Calculated properties

* CuGa4MnSe8 (space group R3m): DFT (r2SCAN) unit cell volume (hexagonal axes, 42 atoms) 906.4 Å³
* Zr4MgSn (space group I422): PET-OMat-S (machine-learned potential) cell volume V (12 atoms) 273.0 Å³
* Sn3Se4S2 (space group Cm): MACE-MPA-0+D3(BJ) (machine-learned potential) unit cell volume (Z = 4) 885.1 Å³
* LaCuSb2 (space group Cmcm): r2SCAN+rVV10 volume of the conventional unit cell (Z = 8) 790.7 Å³
* GeSb2S2Te2 (space group R3m): DFT (LDA) conventional cell volume (hexagonal axes) 532.3 Å³, number of formula units Z 3
* Ga4P3Sb (space group R3m): DFT (PBEsol) unit cell volume (hexagonal axes) 529.5 Å³, number of atoms in the cell 24
* TaCoAl (space group P-62m): SevenNet-l3i5 (machine-learned potential) unit cell volume 128.0 Å³, number of atoms in the cell 9
* ZrTa2Rh9 (space group P-3m1): PET-OMat-S (machine-learned potential) unit cell volume (12 atoms) 179.6 Å³, volume per atom 14.96 Å³
* La6Sb3As2Te (space group C2/m): r2SCAN+rVV10 unit cell volume 786.2 Å³, number of atoms in the cell 24
* LiMn4AsTe3 (space group Pmmn): r2SCAN+rVV10 unit cell volume (Z = 2) 461.2 Å³
* PbHfS3 (space group R3m): DFT (PBEsol) conventional cell volume (hexagonal axes, 15 atoms) 374.2 Å³
* Ti2V2Pt (space group I4/mmm): LAK volume of the unit cell (10 atoms) 153.6 Å³
* Lu2Ni2Sn (space group P4/mbm): DFT (r2SCAN) unit-cell volume 185.4 Å³, number of atoms in the cell 10, volume per atom 18.54 Å³
* Ag2CoIO6 (space group R3): r2SCAN+U unit cell volume (hexagonal axes) 374.4 Å³, number of formula units Z 3
* Hg3GeSe4 (space group C2): rVV10 volume of the conventional unit cell (16 atoms) 458.0 Å³
* CdPtS3 (space group R-3): DFT (r2SCAN) unit cell volume (hexagonal axes, 30 atoms) 597.6 Å³
* Ir2Zn3 (space group R-3m): hybrid DFT (HSE06) cell volume (hexagonal axes, Z = 3) 208.1 Å³
* Li2Nb2Se3O (space group P3m1): MACE-MPA-0 (machine-learned potential) unit-cell volume 131.9 Å³, number of atoms in the cell 8
* K2LiCdF6 (space group Fm-3m): DFT (r2SCAN) unit cell volume (40 atoms) 558.4 Å³
* AgSn (space group P4/mmm): DFT (PBEsol) unit cell volume 41.62 Å³, number of formula units Z 1
* Bi3N5 (space group Imm2): DFT (LDA) cell volume V (16 atoms) 232.1 Å³
* B2 TiPt (space group Pm-3m): DFT (PBE) cell volume V 32.14 Å³, number of formula units Z 1, volume per atom 16.07 Å³
* diaspore (AlO(OH)) (space group Pnma): DFT (r2SCAN) unit-cell volume 117.8 Å³, number of formula units Z 4, volume per atom 7.360 Å³
* BaSrZn4 (space group Immm): PET-OMat-S (machine-learned potential) volume of the conventional unit cell 330.5 Å³, number of formula units Z 2
* Y7Ge3N2 (space group Cmmm): DFT (r2SCAN) unit-cell volume (24 atoms) 516.2 Å³
* NaSrAs (space group Pnma): r2SCAN+rVV10 unit cell volume (12 atoms) 321.4 Å³
* rocksalt RbH: AM05 unit cell volume (8 atoms) 219.5 Å³, volume per atom 27.44 Å³
* LaGa2 (space group P6/mmm): DFT (r2SCAN) unit-cell volume (3 atoms) 72.02 Å³, volume per atom 24.01 Å³
* Zr2RuRh (space group Amm2): r2SCAN+rVV10 cell volume V 282.4 Å³, number of formula units Z 4
* In4GaAsSb4 (space group R3m): DFT (PBEsol) volume of the unit cell (hexagonal axes) 963.2 Å³, number of formula units Z 3
* Pt2Ga5 (space group R-3m): PET-OMAD-S (machine-learned potential) cell volume (hexagonal axes) 371.3 Å³, number of atoms in the cell 21
* Ba3Mg6Bi5Sb (space group P3m1): hybrid DFT (HSE06) cell volume (15 atoms) 507.6 Å³, volume per atom 33.84 Å³